First-principles data

Co2WGe2 (space group I4/mmm); PBEsol+SOC; density of electronic states g(E) within roughly 0.2 eV on either side of the Fermi level 0.896 states/eV per atom
monoclinic Ag2Al (space group No. 15), on the lattice of Ag2In; HISS; density of electronic states g(E) within roughly 0.2 eV on either side of the Fermi level 0.277 states/eV per atom
orthorhombic Ti3Au2NiGaAl2 (space group No. 38); LDA; density of electronic states g(E) within roughly 0.2 eV on either side of the Fermi level 0.821 states/eV per atom
cubic NaReF6 (space group No. 225); r2SCAN+D3(BJ)-ATM; density of electronic states g(E) within roughly 0.2 eV on either side of the Fermi level 0.962 states/eV per atom; DOS spin polarization near E_F 100 %; largest local magnetic moment (spin contribution) 1.149 μB
V2IrC, (11-20) film, about 7 Å thick (on the ordered crystal's own axes); HSE06; density of electronic states g(E) within roughly 0.2 eV on either side of the Fermi level 0.525 states/eV per atom
orthorhombic ZrVNiSi3 (space group No. 38); HSE06; density of electronic states g(E) within roughly 0.2 eV on either side of the Fermi level 0.332 states/eV per atom
hexagonal HgTe (space group No. 194), at 2 GPa; WC; density of electronic states g(E) within roughly 0.2 eV on either side of the Fermi level 0.501 states/eV per atom; average v_F 3.792 10⁵ m/s
PtNi2CuGa4 (space group P4mm); vdW-DF-cx; density of electronic states g(E) within roughly 0.2 eV on either side of the Fermi level 0.359 states/eV per atom
hexagonal LaCuSi (space group No. 194); LDA+U+SOC; density of electronic states g(E) within roughly 0.2 eV on either side of the Fermi level 0.519 states/eV per atom
PuRu (space group Pm-3m), (110) surface, 7.0 Å film; r2SCAN (remark: doubtful); density of electronic states g(E) within roughly 0.2 eV on either side of the Fermi level 1.635 states/eV per atom; DOS spin polarization near E_F 55.16 %; largest local magnetic moment (spin contribution) 5.278 μB
Ir3Rh (space group I4/mmm); r2SCAN; density of electronic states g(E) within roughly 0.2 eV on either side of the Fermi level 0.973 states/eV per atom
MnRh2Al3 (space group P4/mmm), -0.75% biaxial strain in the (001) plane; HSE06; density of electronic states g(E) within roughly 0.2 eV on either side of the Fermi level 0.221 states/eV per atom; DOS spin polarization near E_F -34.31 %; largest local magnetic moment (spin contribution) 3.641 μB; strain-induced change in total energy 1.271 meV per atom; avg. in-plane stress (+ = tension) -1.839 GPa
orthorhombic WTi3CN (space group No. 38); LDA; density of electronic states g(E) within roughly 0.2 eV on either side of the Fermi level 0.529 states/eV per atom
orthorhombic TaNb3AsN3 (space group No. 25); r2SCAN; density of electronic states g(E) within roughly 0.2 eV on either side of the Fermi level 0.412 states/eV per atom
Rh4AgLi (space group Pmmm); WC; density of electronic states g(E) within roughly 0.2 eV on either side of the Fermi level 1.219 states/eV per atom
monoclinic VMoNbS6 (space group No. 8), -1% biaxial strain in the (001) plane; MGGAC; density of electronic states g(E) within roughly 0.2 eV on either side of the Fermi level 0.297 states/eV per atom
monoclinic La3NTeSe (space group No. 11), (110) surface plane, 11.4 Å film; HSE03; density of electronic states g(E) within roughly 0.2 eV on either side of the Fermi level 0.483 states/eV per atom
Rh8Ni (space group I4/mmm); r2SCAN-L; density of electronic states g(E) within roughly 0.2 eV on either side of the Fermi level 1.557 states/eV per atom
δ′-NbN (space group P63/mmc), at 10 GPa; revTPSS; density of electronic states g(E) within roughly 0.2 eV on either side of the Fermi level 0.199 states/eV per atom; average v_F 4.562 10⁵ m/s
TaW4 (space group R-3m), +1% biaxial strain in the (11-20) plane; LDA; density of electronic states g(E) within roughly 0.2 eV on either side of the Fermi level 0.398 states/eV per atom
monoclinic ordered W0.8Mo0.2Si2 (space group No. 12), (100) surface plane, 8.3 Å film; HSE06; density of electronic states g(E) within roughly 0.2 eV on either side of the Fermi level 0.232 states/eV per atom
hexagonal PdSn (space group No. 194), (11-20) surface plane, 8.1 Å film; HSE06 (remark: doubtful); density of electronic states g(E) within roughly 0.2 eV on either side of the Fermi level 0.436 states/eV per atom
cubic Ti7Te (space group No. 225), at 12 GPa; rSCAN; density of electronic states g(E) within roughly 0.2 eV on either side of the Fermi level 1.145 states/eV per atom
CdSbP (space group R3m); vdW-DF-C09; density of electronic states g(E) within roughly 0.2 eV on either side of the Fermi level 0.370 states/eV per atom; average v_F 8.529 10⁵ m/s
hexagonal NbNiSi (space group No. 189); WC; density of electronic states g(E) within roughly 0.2 eV on either side of the Fermi level 0.804 states/eV per atom
tetragonal BaCaSb (space group No. 129); HSE12s+SOC; density of electronic states g(E) within roughly 0.2 eV on either side of the Fermi level 1.418 states/eV per atom
TaMnIr6 (space group P4/mmm); r2SCAN; density of electronic states g(E) within roughly 0.2 eV on either side of the Fermi level 0.733 states/eV per atom; DOS spin polarization near E_F 30.28 %; largest local magnetic moment (spin contribution) 3.632 μB
NbCo2Al6 (space group Fmmm); r2SCAN; density of electronic states g(E) within roughly 0.2 eV on either side of the Fermi level 0.568 states/eV per atom
orthorhombic BaCuZn2 (space group No. 63), +0.75% uniaxial strain along [100]; r2SCAN; density of electronic states g(E) within roughly 0.2 eV on either side of the Fermi level 0.470 states/eV per atom; strain-induced change in total energy 0.367 meV per atom; tension-positive uniaxial stress 0.467 GPa
BeSnPBi (space group Cc); vdW-DF2; density of electronic states g(E) within roughly 0.2 eV on either side of the Fermi level 0.080 states/eV per atom
tetragonal Ta3In (space group No. 123), +2.4% biaxial strain in the (100) plane; PBEsol; density of electronic states g(E) within roughly 0.2 eV on either side of the Fermi level 0.569 states/eV per atom; average v_F 3.572 10⁵ m/s; strain-induced change in total energy 14.23 meV per atom; avg. in-plane stress (+ = tension) 5.071 GPa
hexagonal HfTiSi (space group No. 189), (10-10) surface plane, 12.0 Å film; HSE06; density of electronic states g(E) within roughly 0.2 eV on either side of the Fermi level 0.567 states/eV per atom